Calculations on a neutral Vac_O center in kagome-staircase nickel orthovanadate (16g site at (0.23, 0.12, 0.5), under O-rich conditions) with r2SCAN+U yield a total moment difference (final − initial) of 0.0 μ_B. With r2SCAN+U, we obtain for a neutral O vacancy in alpha-Fe2O3 (space group R-3c) (O-rich) a total moment difference (final − initial) of 0.0 μ_B.